First-principles data

DFT-r2SCAN predicts that Rb2Si3O7 [R-3m] has a total magnetic moment per formula unit of 0.00 μB. DFT-r2SCAN predicts that Li2PtGa [P63/mmc] has a total magnetic moment per formula unit of 0.00 μB. DFT-r2SCAN predicts that rhombohedral TmOF (remark: 4f moments left out) has a total magnetic moment per formula unit of 0.00 μB. DFT-PBEsol predicts that SrCoGaO6 [P-31m] (remark: doubtful: two programs disagree under PBEsol; another spin order may be lower) has a total magnetic moment per formula unit of 2.20 μB. DFT (LDA) predicts that Zn3Mn [Pm-3m] (remark: not the ground state) has a total magnetic moment per formula unit of 1.84 μB. r2SCAN+rVV10 predicts that Rb2NaAu3Bi2 [R-3m] has a total magnetic moment per formula unit of 0.00 μB. DFT-r2SCAN predicts that Ba2Sr2As3 [I213] has a total magnetic moment per formula unit of 0.00 μB. DFT-r2SCAN predicts that Li3AsF6 [C2/m] has a total magnetic moment per formula unit of 0.00 μB.